First-principles data

1. TmAcO3 (Pnma): r²SCAN unit-cell volume 308.8 Å³, number of formula units Z 4